First-principles data

Calculations on AgCeCsSe₃ in P2₁/m, monoclinic with r²SCAN+rVV10 yield a calculated bandgap of 0.4 eV.
With HSE06, we obtain for Ta2NbGe6 in C222 a calculated bandgap of 0.0 eV.
Calculations on AlTmCO in P6₃mc, hexagonal with HSE06 (remark: 4f levels left out) yield a calculated bandgap of 2.3 eV.
With HSE06, we obtain for Pb₂AgYS₄ in P2/m, monoclinic (constrained to the YAgSn₂S₄ lattice) a calculated bandgap of 1.6 eV.